Simulation summary

Q: What does r2SCAN shifted to the HSE06 gap give for Tl2Zn(SeO4)2·6H2O (P21/c)?
A: The direct absorption edge (α = 1 μm⁻¹) is 5.67 eV, the calculated optical absorption onset relative to Eg is 0.24 eV, the direct absorption edge (α = 10 μm⁻¹) is 5.83 eV, the α_dir(589 nm) is 0.00 per μm and the ideal solar cell efficiency for a 0.5 μm thick absorber with direct absorption only is 0.0 %.

Task: estimate the r2SCAN+rVV10 result for K3As2Br6Cl3 (P-3m1, #164).
Answer: electron density-of-states effective mass 0.36 m0, effective density of states for electrons at room temperature 5.4e+18 cm⁻³, CB1–CB2 separation 0.82 eV, mh 1.0 m0, DOS effective mass m*_DOS (holes) 2.9 m0 and effective valence band density of states (300 K) 1.3e+20 cm⁻³

Task: estimate the r2SCAN+rVV10 result for HfTeO5 (C2/c, #15).
Answer: modulus of rigidity (G) 113 GPa and Young's modulus E 289 GPa

Q: What does r²SCAN give for Ga2SiSe (I-42d, #122)?
A: The electron polaron coupling constant α is 0.228, the electron-polaron binding energy Eb is 6.2 meV, the Fröhlich electron-phonon coupling parameter for holes is 0.326, the hole polaron stabilization energy is 8.9 meV and the m_pol (holes) is 0.41 m0.

Task: estimate the r²SCAN result for the (110) Ba2SmReO6 surface (Fm-3m, #225) (terminated by 2 O, with Ba2SmReO2 beneath) (remark: 4f moments left out).
Answer: sphere-integrated magnetisation of the outermost rhenium atoms 0.37 μB

Task: estimate the r2SCAN+U shifted to the HSE06 gap result for Li4MnIrO6 (C2).
Answer: principal refractive index at 589 nm (axis nearly normal to the ab plane) 2.18, index of refraction at 589 nm along a principal axis tilted 7° from a 2.57 and RI at 589 nm (along b) 2.62

Q: What does MACE-MPA-0 (machine-learned potential) give for Rh3Sn (P63/mmc, #194)?
A: The mean atomic volume is 15.4 Å3/atom.

Q: What does r²SCAN give for Mg3AuSn (Pmma)?
A: The number of 5d electrons per gold atom in filled states is 9.8, the EF-referenced center of mass of the occupied Au 5d partial DOS is -5.35 eV, the number of 5s electrons per tin atom in filled states is 1.8, the EF-referenced center of mass of the occupied Sn 5s partial DOS is -7.26 eV, the number of 5p electrons per tin atom in filled states is 3.7 and the EF-referenced center of mass of the occupied Sn 5p partial DOS is -2.86 eV.

Task: estimate the r²SCAN result for La2NHTe (I-4m2, #119) (at 300 K).
Answer: median group speed of heat-carrying modes in the direction of poorest heat conduction 1.5 km s⁻¹ and median lifetime of the phonons responsible for heat conduction along the hardest heat-flow direction 16 ps

Task: estimate the r2SCAN with HSE06 band edges result for Zr on Sc's site in ScAlN2 (Pmc21) (in the growth that favours it most).
Answer: formation energy with the Fermi level at midgap 0.04 eV

Q: What does r²SCAN give for the 237Np Mössbauer spectrum of LiGaNpCl6 (P42nm)?
A: The Np isomer shift δ (vs. NpAl2) is -3 mm/s.

Q: What does GGA-PBEsol give for Fe2PdAl2B2 (Cmmm, #65)?
A: The mean atomic volume is 10.4 Å3/atom.

Q: What does r²SCAN give for Ba3Lu4O9 (R3, #146)?
A: The elastic tensor component C15 is 2.6 GPa.

Task: estimate the r2SCAN+rVV10 result for Tl2HgUS4 (P2/m, #10).
Answer: convex hull distance ΔE_hull 187 meV/atom, atomisation energy per atom 3.71 eV per atom, volumetric mass density 6.89 g/cm³ and ΔEf with SOC -0.707 eV per atom

Task: estimate the r²SCAN result for MgFe5 (F-43m, #216).
Answer: mean Bader charge on magnesium atoms 1.59 e and mean Bader charge on iron atoms -0.32 e

Q: What does r²SCAN give for SrPt2SnSb (P21/m, #11)?
A: The C_abs/V of a small sphere in water (400–700 nm) is 24 μm²/μm³ and the C_abs/V of a small sphere in water (700–1350 nm) is 5.0 μm²/μm³.

Task: estimate the r2SCAN+rVV10 result for Tl2HgSnTe4 (I-42m, #121).
Answer: calculated lowest direct bandgap including spin-orbit interaction 0.49 eV

Q: What does r2SCAN+rVV10 give for C15 LuIr2(111) grown on fcc Cu(111)?
A: The ideal work of separation is 3.42 J/m², the minimum interfacial distance is 2.47 Å and the contact potential difference Φ(film) − Φ(substrate) is -0.902 eV.

Q: What does r²SCAN give for HfZrO4 (P21)?
A: The root-mean-square displacement of hafnium atoms along a at 298 K is 0.053 Å, the RMS atomic displacement (Hf, b axis, 298 K) is 0.054 Å, the rms vibrational amplitude of hafnium in the c direction at 298 K is 0.052 Å, the root-mean-square displacement of zirconium atoms along a at 298 K is 0.054 Å, the RMS atomic displacement (Zr, b axis, 298 K) is 0.055 Å and the rms vibrational amplitude of zirconium in the c direction at 298 K is 0.054 Å.

Q: What does r²SCAN give for YHfAs2 (R-3m, #166)?
A: The reflectivity at 450 nm is 39 %, the reflectivity at 550 nm is 34 %, the reflectivity at 633 nm is 31 % and the reflectivity at 650 nm is 30 %.

Task: estimate the HSE result for LiDyTe2 (R-3m) (remark: 4f levels left out).
Answer: calculated direct gap Eg^dir 2.91 eV and bandgap calculated with spin–orbit coupling (SOC) 1.24 eV

Task: estimate the r²SCAN result for Ca2ZnIn3 (Cm, #8).
Answer: absorptive part ε2 of the interband dielectric function averaged from 800 to 2500 nm 26

Q: What does GGA-PBEsol give for Nd3MnBi5 (P63/mcm, #193)?
A: The volumetric mass density is 10.22 g/cm³, the energy relative to competing phases is 125 meV/atom and the electronic density of states at the Fermi level N(EF) is 0.51 per eV per atom.

Q: What does r2SCAN+rVV10 give for Fr2PuBr6 (Fm-3m, #225)?
A: The volumetric mass density is 5.77 g/cm³ and the ΔEf with SOC is -1.894 eV per atom.

Q: What does r²SCAN give for a dilute Sc solute in tetragonal diplatinum silicide (remark: it replaces Si)?
A: The heat of solution ΔH_sol at the solubility limit is 1.64 eV and the solute misfit volume is 9.5 Å³ per solute atom.

Q: What does r2SCAN with HSE06 band edges give for Fe on In's site in Bi3InO6 (R-3) (site 3a at 0 0 0) (remark: further charges may be stable)?
A: The zero-phonon line for electron capture in charge state +1 is 2.39 eV.

Task: estimate the r2SCAN+rVV10 result for Au2TiTe3 (C2/m).
Answer: B/G 2.47, P-wave velocity VP 2.97 km s⁻¹, transverse acoustic velocity 1.52 km s⁻¹, average speed of sound 1.70 km s⁻¹, θ_Debye 172 K and glass limit of κ_lat 0.39 W/mK

Q: What does HSE give for the (101) face of suredaite (PbSnS3) (Pb-terminated, with a half-occupied layer of S, S, PbS and Sn beneath, from the bulk band edges)?
A: The valence band maximum below the vacuum level is 4.76 eV.

Task: estimate the phonons at Γ and the response to a field (r2SCAN+rVV10) result for La3AgSnS7 (P63, #173) (temperature: 900, carriers: electrons, doping: 19).
Answer: static dielectric constant used in AMSET 15.8 and effective energy of the polar optical phonons 31 meV

Task: estimate the r2SCAN+U result for Sr3Cr2Ge3O12 garnet.
Answer: magnetic moment 0.00 μ_B/atom

Task: estimate the r²SCAN result for GaP3O9 (Cc).
Answer: elastic tensor component C46 -0.2 GPa

Task: estimate the HSE result for Rb2MgI2Cl2 (I4/mmm, #139).
Answer: calculated bandgap energy 4.40 eV